First-principles data

CaPd$_4$Zn$_2$ intermetallic in I4/mmm by N12 -> unit cell volume 227.8 Å³, number of atoms in the cell 14, volume per atom 16.27 Å³
C15H15F3N2O2S in P-1 by r²SCAN+rVV10 -> volume of the unit cell (Z = 2) 726.6 Å³
Zr$_2$Co intermetallic in I4/mcm by BLYP -> volume of the unit cell (Z = 4) 230.4 Å³
PdAu$_2$In intermetallic in I$\bar{4}$m2 by PET-OMAD-S (machine-learned potential) -> volume of the unit cell 135.7 Å³, number of formula units Z 2
BaAl4 in I4/mmm by r²SCAN+rVV10 -> volume of the conventional unit cell (10 atoms) 234.3 Å³
dysprosium palladium gold silicide (DyPdAuSi$_2$) in I$\bar{4}$m2 by DFT (r2SCAN) -> cell volume V (Z = 2) 175.0 Å³
1T-HfSe2 in P-3m1 by DFT (LDA) -> unit cell volume 69.44 Å³, number of formula units Z 1
TiW$_2$Au intermetallic in P4/nmm by DFT (r2SCAN) -> cell volume V 259.7 Å³, number of formula units Z 4
Sn$_2$OF$_2$ in C2/m by hybrid DFT (HSE06) -> volume of the conventional unit cell (20 atoms) 403.4 Å³
Y4GaN3 in P63/mmc by DFT (r2SCAN) -> cell volume V 275.0 Å³, number of atoms in the cell 16
Cu$_{10}$AlPt intermetallic in P$\bar{6}$2m by SCAN+rVV10 -> conventional cell volume 140.5 Å³, number of formula units Z 1
tantalum niobium nitride (TaNb$_4$N$_5$) in R$\bar{3}$m by DFT-PBE -> cell volume (hexagonal axes) 323.8 Å³, number of formula units Z 3, volume per atom 10.79 Å³
titanium molybdenum silicide (Ti$_3$MoSi$_4$) in Pmmm by DFT (r2SCAN) -> unit cell volume 115.3 Å³, number of formula units Z 1, volume per atom 14.41 Å³
SiGeS4 in I-4 by hybrid DFT (HSE06) -> unit cell volume (12 atoms) 281.3 Å³, volume per atom 23.45 Å³
SrAg2AuIn in Imm2 by DFT (r2SCAN) -> unit cell volume 239.0 Å³, number of formula units Z 2
TaPdZn$_2$ intermetallic in P4/mmm by DFT-PBEsol -> conventional cell volume (Z = 1) 58.40 Å³